Calculated properties

HSE06 hybrid DFT gives nickel bromate (P3) (temperature: 300) a fractional four-phonon scattering rate Γ4/Γ_tot of heat-carrying phonons at 300 K from the HSE06 Boltzmann transport equation (BTE) of 35.0 % and a Λ50 at 300 K (phonon BTE, HSE06) of 20.0 nm.